DFT results

Ga4InP5 in R3m, No. 160 (ε = +2% along [0001], all other strain components zero) was studied in DFT-PBEsol (remark: doubtful), where its mean electronic relative permittivity equals 11.13 and its long-wavelength refractive index (mean over directions) equals 3.336.